DFT results

r2SCAN with HSE06's shift predicts that amorphous zinc aluminum indium oxide (Zn₀.₆₄Al₀.₃₁In₀.₀₅O₁.₁₈) (remark: a learned potential made the glass) has a refractive index at 633 nm of 1.881.